Crystal & Space group & Case & measured & Functional & Remark & Result \\
\hline
TbYV2O8 & I-4m2, No. 119 & - & - & r2SCAN meta-GGA & 4f levels left out & convex hull distance ΔE_hull 0.0 meV per atom; density ρ 4.94 g/cm^3 \\
Pb2Zn2S3Te & Amm2 & at 3 GPa & - & r2SCAN meta-GGA & - & average volume per atom 26 Å³ per atom \\
Cs2WO4 & I-42m, No. 121 & - & - & HSE06 hybrid DFT & - & formation energy -2.2 eV per atom \\
ZnGaAlTeSe3 & P1, No. 1 & mobile holes (h⁺) & - & r²SCAN + spin-orbit coupling & - & peak thermoelectric power factor per relaxation time at 300 K for a thermopower magnitude of 100 μV/K or more 7.6 ×10¹⁰ W/(m K² s) \\
CsTc(PO4)2 & R-3, No. 148 & - & - & r2SCAN meta-GGA & - & degree of spin polarization of the current 100 % \\
hexagonal WN & P-6m2, No. 187 & +2% equibiaxial strain in (10-10) & unstrained WN (delta, hexagonal, P-6m2): a = 2.893, c = 2.826 Å; unstrained WN (hexagonal, P-6m2): density = 15940 kg/m³ & r2SCAN meta-GGA & - & lattice parameter c 2.952 Å; density ρ 15.71 g/cm^3; mean NN distance 2.200 Å; minimum first-shell coordination distance d_min of W 2.200 Å; first-shell W bond distance (max.) 2.222 Å; strain along the (10-10) plane normal -1.297 % \\
Cd7ZnS8 & P3m1 & - & - & DFT (PBEsol) & - & lowest optical-branch frequency at the BZ center (negative for an imaginary mode) 20.89 cm⁻¹; average κL at 300 K 7.949 W m-1 K-1; lattice contribution to the thermal conductivity normal to the c axis at 300 K 8.385 W m-1 K-1; phonon thermal conductivity along the c-axis at 300 K 7.077 W m-1 K-1; lattice thermal conductivity (κxx + κyy + κzz)/3 at 300 K with one isotope per element 8.254 W m-1 K-1 \\
LiCaCoH6 & F-43m, No. 216 & - & - & DFT-LDA & - & K0 55 GPa \\
CaPd(BO3)2 & R-3 & electrons & - & HSE06 + spin-orbit coupling & - & S at carrier concentration 1e+18 cm⁻³ and T = 300 K -750 μV/K; S at carrier concentration 1e+19 cm⁻³ and T = 300 K -551 μV/K; S at carrier concentration 1e+20 cm⁻³ and T = 300 K -354 μV/K; S at carrier concentration 1e+21 cm⁻³ and T = 300 K -165 μV/K \\
BiIrSe & P2_13, No. 198 & - & - & r2SCAN meta-GGA & - & K/μ 1.68; P-wave velocity VP 4.29 km/s; S-wave velocity VS 2.47 km/s; average sound speed v_avg 2.75 km/s; Debye temp. 295 K; lower limit of lattice thermal conductivity 0.67 W m-1 K-1 \\
ZnCr2O6 & C2/m, No. 12 & - & - & r²SCAN+U & - & convex hull distance ΔE_hull 122 meV per atom; density ρ 3.97 g/cm^3 \\
WPt2Cu & P4/mmm & - & - & r2SCAN meta-GGA & - & quadrupole asymmetry parameter for tungsten 0.00; electric field gradient Vzz at Cu 2.13 ×10²¹ V/m²; quadrupole asymmetry parameter for copper 0.00; Cu NQCC (absolute value) 11.3 MHz; frequency of the uppermost Cu NQR line 5.66 MHz \\
CoNiAgCu & Pmm2, No. 25 & - & - & r2SCAN meta-GGA & - & local orbital moment on the most magnetic species 0.095 Bohr magnetons; νH 0.354; longitudinal wave speed cL in a polycrystal 4.819 km/s; S-wave velocity of the polycrystalline material 2.290 km/s; Debye temperature from elastic constants 328.8 K \\
HgSnTeO6 & P-31c, No. 163 & Mössbauer signal from 119Sn nuclei & - & r2SCAN meta-GGA & - & Sn Mössbauer isomer shift with respect to CaSnO3 or SnO2 0.15 mm/s; Mössbauer quadrupole splitting of tin -0.60 mm/s; electric field gradient Vzz at Sn 7.26 ×10²¹ V/m²; quadrupole asymmetry parameter for tin 0.00 \\
Ta5Rh & P4/mmm, No. 123 & niobium-on-tantalum substitution (site 2 of 3), 1 out of 20 & - & r2SCAN meta-GGA & - & substitution energy E_sub 0.1 eV \\
double perovskite Ca2FeTaO6 & - & - & - & HSE06 hybrid DFT & - & max. abs. magnetic moment per Fe atom (within atomic spheres) 4.07 Bohr magnetons \\
MnIF2 & C2/m, No. 12 & - & - & HSE06 hybrid DFT & - & max. abs. magnetic moment per Mn atom (within atomic spheres) 4.28 Bohr magnetons \\
CuPS3 & P4_2/mnm, No. 136 & 300 K & - & r2SCAN meta-GGA & - & frequency at 50% cumulative lattice thermal conductivity for 100 nm grains 45 cm⁻¹; frequency at 90% cumulative lattice thermal conductivity for 100 nm grains 87 cm⁻¹ \\
Sr3Al2O6 & I4/mmm, No. 139 & (001) facet, O termination above Sr & - & r2SCAN meta-GGA & - & mean in-plane tensile surface stress 1.7 N/m \\
R-3c Cr2O3(0001) on R-3m SnSb2Te4(0001) & - & - & - & r²SCAN+rVV10 with HSE06 band edges & - & valence band lineup (Cr2O3 measured from SnSb2Te4) -1.62 eV; conduction band lineup (Cr2O3 measured from SnSb2Te4) 2.71 eV \\
AgMg2GaS4 & I-42m & - & - & vdW-DF3-opt2 & - & electron band mass 0.21 m_e \\
Zn2FeWO6 & P1 & - & - & r²SCAN+U & - & electric field gradient Vzz at Fe 17.0 ×10²¹ V/m²; quadrupole asymmetry parameter for iron 0.07; electric field gradient Vzz at W 8.16 ×10²¹ V/m²; quadrupole asymmetry parameter for tungsten 0.47 \\
MoPt3 & Pmmn, No. 59 & - & - & MEAM (force field) & - & lowest optical-branch frequency at the BZ center (negative for an imaginary mode) 61.02 cm⁻¹ \\
MnVS3 & P2_1/m, No. 11 & - & - & r2SCAN meta-GGA & - & net magnetic moment μ 0.0 μ_B/atom \\